Simulation summary

Calculations on Vac_S–Vac_S in 2H-WS₂ with HSE06 (remark: v_S–v_S(-2) has its parts in two layers; another spin is within 0.1 eV) yield a net spin magnetic moment ms at defect charge -2 of 2 Bohr magnetons.

Calculations on the MgF₂ (100)/Cr (110) interface with r2SCAN+rVV10 (remark: this method failed a lab check: a work of adhesion's change between two substrates) yield a work of interfacial separation per unit area of 0.70 J/m^2, an adhesion work (no more than twice the surface energy of the metal) of 0.70 J/m^2 and a contact angle (CA) of 141 deg.

With r²SCAN, we obtain for GaMg₂SbO₆ (space group R3, rhombohedral) (T = 300 K) a frequency below which phonons contribute 50% of κL of 80 cm^-1 and a frequency below which phonons contribute 90% of κL of 157 cm^-1.

With r2SCAN+rVV10 shifted to the HSE06 gap, we obtain for BiPb₂LiTe₄ (space group P2/m, monoclinic) a n (λ = 589 nm, E at 52° to c) of 4.58, a nb(589 nm) of 4.72 and a n (λ = 589 nm, E at 33° to a) of 3.86.

Calculations on Co₂Rh₃ (space group R3̄m, rhombohedral) with optB86b-vdW (remark: doubtful: it includes the strain energy of another functional's geometry) yield a ΔEf of 0.07 eV/atom.

With r²SCAN, we obtain for Ti₅HfC₅ (space group C2/m, monoclinic) a shortest Ti–C distance of 2.04 Å and a shortest Hf–C distance of 2.20 Å.

With r2SCAN+rVV10, we obtain for Sb₃₅Se₆₅ glass (remark: this method failed its lab check; its conductivities tend to be low) an Allen–Feldman thermal conductivity κAF at 300 K of 0.168 W/(m·K) and a thermal diffusivity D at T = 300 K of 0.127 mm²/s.

Calculations on SnRuLa₃ (space group Pnma, orthorhombic) with r²SCAN yield a bulk modulus B0 of 53 GPa.

Calculations on AuY₂P₂O (space group C2/m, monoclinic) with r²SCAN yield a ΔEf of -1.87 eV/atom.

Calculations on Si₀.₇₉Al₀.₂₁O₁.₀₄₈N₀.₅₆₄ glass with r²SCAN (remark: a learned potential made the glass) yield an E_form of -2.195 eV/atom.

With r2SCAN+rVV10 with HSE06 band edges, we obtain for the point defect Cl_S in TlGeS₂ (space group Pnma, orthorhombic) (Wyckoff 4c, x = 0.01, y = 0.25, z = 0.92, in the chemical potential limit that most favors the defect) a defect formation energy at the valence band maximum (q = +1) of -0.50 eV and a defect formation energy at the valence band maximum (q = -1) of 1.94 eV.

With r2SCAN+rVV10, we obtain for C₁₀H₁₀BrClN₂OS (space group P1̄, triclinic) an electron effective mass along a direction 27° from [100] of 1.2 mₑ, an effective electron mass at 11° to the [11̄0] direction of 4.0 mₑ and an electron effective mass at 12° from the normal to the ab plane of 5.2 mₑ.